Fm-3m AcH2(111) on P63mc CdSe(10-10); r²SCAN+rVV10 with HSE06 band edges (remark: this method failed a lab check: a barrier's change between two metals on one substrate); barrier height Φ_Bn: -0.315 eV; barrier height Φ_Bp: 1.77 eV
film of orthorhombic V₂B₃(010) on tetragonal MgF₂(100); r²SCAN+rVV10 with HSE06 band edges (remark: this method failed a lab check: a barrier's change between two metals on one substrate); barrier height Φ_Bn: 2.11 eV; barrier height Φ_Bp: 7.52 eV
film of tetragonal Ir₃Si(110) on cubic AlAs(110); r²SCAN+rVV10 with HSE06 band edges (remark: this method failed a lab check: a barrier's change between two metals on one substrate); barrier height Φ_Bn: 1.14 eV; barrier height Φ_Bp: 0.842 eV
film of cubic YPd₃(111) on rhombohedral CaSnF₆(011̄2); r²SCAN+rVV10 with HSE06 band edges (remark: this method failed a lab check: a barrier's change between two metals on one substrate); barrier height Φ_Bn: 0.996 eV; barrier height Φ_Bp: 6.97 eV